{"compound": "CsCdYF6", "space_group": "P312", "method": "PBEsol", "average volume per atom [Å³ per atom]": 21.6}